| formula | space group | case | method | remark | result |
|---|---|---|---|---|---|
| GdAl | Pbcm | - | r2SCAN meta-GGA | metallic, and in good metals electrons carry most of the heat | electronic thermal conductivity at room temperature from the Wiedemann–Franz law (PBEsol) 6.7 W/m-K; B/G 1.49; longitudinal sound velocity vL 4.33 km s⁻¹; transverse speed of sound 2.58 km s⁻¹; average acoustic velocity 2.85 km s⁻¹; T_Debye 294 K; minimum lattice thermal conductivity κ_min 0.63 W/m-K |
| Ca2SiN2 | Cmce | - | r2SCAN meta-GGA | - | absorption cross section per unit volume of a small sphere in water from 400 to 700 nm 4.3 μm²/μm³; absorption cross section per unit volume of a small sphere in water from 700 to 1350 nm 13 μm²/μm³ |
| Tl4TiO4 | C2 | - | r²SCAN+rVV10 | - | mass density 9.16 g/cm^3; crystal binding energy relative to isolated atoms 4.46 eV/atom |
| Sm3Tl5 | Cmcm | - | r2SCAN meta-GGA | - | n(Sm 5d) per atom summed over filled states 2.1; mean energy of the filled samarium 5d states measured from the Fermi level -1.90 eV; n(Tl 6s) per atom summed over filled states 1.3; mean energy of the filled thallium 6s states measured from the Fermi level -6.59 eV; n(Tl 6p) per atom summed over filled states 2.0; mean energy of the filled thallium 6p states measured from the Fermi level -2.28 eV |
| SrAl2Ge2 | P-3m1 | - | HSE06 + SOC | - | σ/τ (undoped, 300 K) 5.8 ×10¹⁸ per Ω m s; σ/τ (undoped, 600 K) 9.9 ×10¹⁸ per Ω m s; σ/τ (undoped, 900 K) 15 ×10¹⁸ per Ω m s |
| NbFeCoAl | F-43m | - | r²SCAN + SOC | - | m_orb(Co) for M ∥ c 0.046 Bohr magnetons; orbital moment μL of Co for spins parallel to the a axis 0.043 Bohr magnetons |
| film of Pnma Ni2Si(001) on R-3m B6O(01-12) | - | - | r²SCAN+rVV10 | this method failed a lab check: work of separation | work of separation 3.15 J/m² |
| NbNiCo4 | F-43m | on the lattice of NbIrCo4 | r2SCAN meta-GGA | - | net magnetic moment μ 1.07 μB/atom |
| Sc3Ir4In | R-3m | - | r2SCAN meta-GGA | - | zz component of the In electric-field-gradient tensor in its principal axis system 1.65 ×10²¹ V/m²; quadrupole asymmetry parameter for indium 0.00; In quadrupolar coupling magnitude 30.9 MHz; In NQR frequency ν_NQR (highest line) 5.15 MHz |
| CuP2 | C2/c | - | r2SCAN meta-GGA | - | zz component of the Cu electric-field-gradient tensor in its principal axis system 6.06 ×10²¹ V/m²; quadrupole asymmetry parameter for copper 0.13; Cu quadrupolar coupling magnitude 32.2 MHz; Cu NQR frequency ν_NQR (highest line) 16.2 MHz; zz component of the P electric-field-gradient tensor in its principal axis system -5.16 ×10²¹ V/m²; quadrupole asymmetry parameter for phosphorus 0.94 |
| ordered Cd0.2Hg0.4Zn0.4Te | R3m | - | GGA-PBEsol | - | volume per atom 31.8 Å^3/atom |
| ZnGe(SO4)3 | R3c | - | r2SCAN meta-GGA | - | mass density 3.33 g/cm^3; energy relative to competing phases 3 meV per atom; crystal binding energy relative to isolated atoms 4.29 eV/atom |